* Nb3Hf2VGeSi2 (space group Amm2): r2SCAN mean distance from V to its 12 nearest neighbours 2.869 Å
* LaNi2GaN (space group Cmcm): r2SCAN width of hyperbolic range 0.00 eV, mean interband ε2 from 800 to 2500 nm 31
* a-Ti28.8Pb2.7Nb2.4O66.2: r2SCAN+rVV10 (remark: a learned potential made the glass) mean Born charge (Nb) 6.64 e, mean Born charge (O) -2.71 e, mean Born charge (Pb) 3.55 e, mean Born charge (Ti) 5.37 e
* AcMoGeO6 (space group P312), neutral H interstitial, 27-atom cell: PBEsol density of states within about 0.4 eV of the Fermi level 0.308 states/eV per atom, spin polarisation near the Fermi level 51.38 %, net spin moment of the cell 3.808 μB, largest spin moment on one atom 1.140 μB
* SrIrZnSn (space group R3m): r2SCAN absorption of a small sphere in water (400 to 700 nm) 27 μm²/μm³, absorption of a small sphere in water (700 to 1350 nm) 4.8 μm²/μm³
* YNi2RhB (space group P4/mmm): r2SCAN energy of formation -0.53 eV/atom
* Mn(N2H4)(SO4) (space group Pccn): r2SCAN isochoric specific heat at 298 K 0.830 J/(g K)
* Li2GeO3 (space group Cmc21): r2SCAN mean on site force constant (Li) 77 N/m, mean on site force constant (Ge) 596 N/m, mean on site force constant (O) 256 N/m